Calculated properties

Cl6 Cs1 Th1 Tl1 (No. 163); r2SCAN+rVV10; per-atom electron population of the occupied Th(5f) states: 0.6; barycentre of the filled part of the Th 5f band referenced to the valence band edge E_v: -1.10 eV; per-atom electron population of the occupied Cl(3p) states: 5.5; barycentre of the filled part of the Cl 3p band referenced to the valence band edge E_v: -1.38 eV
Nb5 W2 (No. 139); DFT (r2SCAN); per-atom electron population of the occupied Nb(4d) states: 4.3; band center ε_4d − E_F of occupied Nb states: -1.76 eV; per-atom electron population of the occupied W(5d) states: 4.9; band center ε_5d − E_F of occupied W states: -2.31 eV
Au4 Ca1 In1 Y2 (No. 166); DFT (r2SCAN); per-atom electron population of the occupied Y(4d) states: 2.2; band center ε_4d − E_F of occupied Y states: -2.77 eV; per-atom electron population of the occupied Au(5d) states: 9.7; band center ε_5d − E_F of occupied Au states: -4.88 eV; per-atom electron population of the occupied In(5s) states: 1.3; band center ε_5s − E_F of occupied In states: -5.65 eV
Tl2Cd3PuF12 (R-3m); r2SCAN+U; per-atom electron population of the occupied Tl(6s) states: 1.9; barycentre of the filled part of the Tl 6s band referenced to the valence band edge E_v: -2.66 eV; per-atom electron population of the occupied Tl(6p) states: 0.4; barycentre of the filled part of the Tl 6p band referenced to the valence band edge E_v: -2.41 eV; per-atom electron population of the occupied Cd(4d) states: 9.9; barycentre of the filled part of the Cd 4d band referenced to the valence band edge E_v: -5.42 eV